Simulation summary

At the HSE06 hybrid DFT level, K2Sn2BiSb (P3m1) shows a computed least direct gap of 0.42 eV, a density of 4.71 g/cm³ and an energy above competing phases of 1 meV/atom. According to RPBE+SOC, WC-type VN has a mean Fermi velocity of 2.349 10⁵ m/s. According to r²SCAN+rVV10, Th3B2C3 (P2/m) has a highest plasma frequency of any direction of 4.33 eV and a difference between the highest and the lowest plasma frequency of 2.20 eV. At the DFT-LDA level, Rb2BeSiO4 (F-43m) shows a density of 4.37 g/cm³. At the r2SCAN meta-GGA level, Ta12Re4PdSe2 (I4/mmm) (remark: the magnetic order is undecided) shows a largest atomic moment of 0.08 μB, a magnetisation of 0.01 T, a size of the spin polarisation at Fermi level of 7 % and a lead of parallel spins over the best other order of 1 meV per magnetic atom. At the GW (G0W0 from r²SCAN) level, KCdP7 (P321) (start: r²SCAN) shows a computed band gap of 3.24 eV. At the r²SCAN, of the electrons alone level, BaLa2ZnO5 (I4/mcm) shows a refractive index of 2.112 and a birefringence of 0.027. According to HSE06 hybrid DFT, BiHg2BeF7 (Cc) has a formation energy of -2.25 eV per atom. According to r²SCAN linear response, Monte Carlo, TlFeO2 (I-42d) has a Néel temperature by linear response of 1007 K. At the PBEsol with the coupling to phonons level, In2Pb4Sn (I4/mmm) shows a Sommerfeld coefficient γ of 18.18 mJ/(mol K²). At the r²SCAN+rVV10 level, TlNi2S3 (R-3m) shows a lowest optical vibration at Γ of 46 cm⁻¹ and a highest vibration at Γ, with the longitudinal shift of 381 cm⁻¹. At the r2SCAN meta-GGA level, Th2AlBi (Fm-3m) shows a net magnetic moment of 0.00 μB per atom.